DFT results

Compound & Symmetry & System & Method & Remark & Result \\
\hline
CrNiSi & No. 62 & dilute Ag impurity & r2SCAN & it replaces Cr & dissolution enthalpy under solute-saturated conditions 0.89 eV; solute misfit volume 4.2 Å³ per solute atom \\
aluminum diboride (AlB2) & No. 191 & dilute Mg replacing Al & r2SCAN & - & dissolution enthalpy under solute-saturated conditions -0.11 eV; solute misfit volume 1.5 Å³ per solute atom \\
florenskyite (TiFeP) & - & dilute Cu impurity & r2SCAN & it replaces Fe & dissolution enthalpy under solute-saturated conditions 0.33 eV; solute misfit volume 0.8 Å³ per solute atom \\
B20 manganese monosilicide & - & dilute C replacing Si & r2SCAN & - & dissolution enthalpy under solute-saturated conditions 3.45 eV; solute misfit volume -5.7 Å³ per solute atom; impurity magnetic moment -0.3 μB \\
MgPd2Sb & Fm-3m & dilute Si solute & r2SCAN & it replaces Sb & dissolution enthalpy under solute-saturated conditions 0.41 eV; solute misfit volume -8.2 Å³ per solute atom \\
2H Cu3Al martensite & - & dilute Ga impurity & r2SCAN & it replaces Al & dissolution enthalpy under solute-saturated conditions 0.01 eV; solute misfit volume 0.4 Å³ per solute atom \\
alpha-dicobalt silicide & - & dilute Pt impurity & r2SCAN & it replaces Co & dissolution enthalpy under solute-saturated conditions 0.48 eV; solute misfit volume 6.9 Å³ per solute atom \\
Ti4GeSi3 & No. 11 & dilute Te impurity & r2SCAN & it replaces Si & dissolution enthalpy under solute-saturated conditions 2.43 eV; solute misfit volume 11.4 Å³ per solute atom \\